Calculated properties

We ran r²SCAN+U on Co4 F13 (Immm) and found that its unit-cell volume (Z = 2) is 408.7 Å³.
We ran DFT (LDA) on Cd6 S3 Se1 Te2 (P3m1) and found that its unit-cell volume is 333.6 Å³ and its number of formula units Z is 1.
We ran DFT-r2SCAN on Ge1 Pb1 Sn2 (P-6m2) and found that its unit-cell volume is 268.2 Å³, its number of atoms in the cell is 8 and its volume per atom is 33.52 Å³.
We ran DFT-r2SCAN on Pd5 Ti2 Zr1 (Imm2) and found that its unit-cell volume is 515.6 Å³ and its number of formula units Z is 4.